DFT results

Calculations on BaTe₂ (space group C2/m, #12) with r2SCAN+rVV10 yield a dE_g/dP of -22.4 meV/GPa, a theoretical volume deformation potential of the band gap aV of 0.42 eV, a theoretical dE_g^dir/d ln V of 2.45 eV and a modulus of hydrostatic compression of 18.8 GPa.
Calculations on Mg₃ReH₇ (space group P6₃/mmc, #194) with r²SCAN yield a dE_g/dP of 11.0 meV/GPa, a theoretical volume deformation potential of the band gap aV of -0.72 eV, a theoretical dE_g^dir/d ln V of -0.79 eV and a modulus of hydrostatic compression of 65.9 GPa.
With r2SCAN+rVV10, we obtain for C₁₆H₁₂O₅Zn (space group P2/c, #13) a dE_g/dP of -182 meV/GPa, a theoretical volume deformation potential of the band gap aV of 3.10 eV, a theoretical dE_g^dir/d ln V of 1.86 eV and a modulus of hydrostatic compression of 17.1 GPa.
Calculations on C₄H₃N₃O₄Zn (space group Pca2₁, #29) with r2SCAN+rVV10 yield a dE_g/dP of -69.5 meV/GPa, a theoretical volume deformation potential of the band gap aV of 1.28 eV, a theoretical dE_g^dir/d ln V of 1.28 eV and a modulus of hydrostatic compression of 18.4 GPa.
Calculations on Sb2Si3O9 (space group P63/m) with r2SCAN+rVV10 yield a dE_g/dP of -37.8 meV/GPa, a theoretical volume deformation potential of the band gap aV of 1.87 eV, a theoretical dE_g^dir/d ln V of 1.41 eV and a modulus of hydrostatic compression of 49.5 GPa.
Calculations on NiPdO₃ (space group C2/c, #15) with r2SCAN+U yield a dE_g/dP of 0.8 meV/GPa, a theoretical volume deformation potential of the band gap aV of -0.12 eV, a theoretical dE_g^dir/d ln V of 0.27 eV, a relative change in magnetic moment per unit volumetric strain, (dM/M)/(dV/V) of 0.10 and a modulus of hydrostatic compression of 145 GPa.
Calculations on Zn₂Ti₃O₈ (space group R-3m, #166) with r²SCAN yield a dE_g/dP of 16.6 meV/GPa, a theoretical volume deformation potential of the band gap aV of -2.47 eV and a modulus of hydrostatic compression of 149 GPa.
With r²SCAN, we obtain for CdSiN₂ (space group Pna2₁, #33) a dE_g/dP of 29.7 meV/GPa, a theoretical volume deformation potential of the band gap aV of -5.64 eV, a theoretical dE_g^dir/d ln V of -6.06 eV and a modulus of hydrostatic compression of 190 GPa.